formula & space group & case & method & result \\
\hline
tetragonal ordered CdTe0.5Se0.5 & P-4m2 & N at the Se position & DFT-HSE06 & transition level above valence band (0/-1) 0.06 eV; transition level below conduction band (0/-1) 1.29 eV \\
germanium & - & H in an interstitial position & DFT-r2SCAN & transition level above valence band (+1/-1) 0.28 eV \\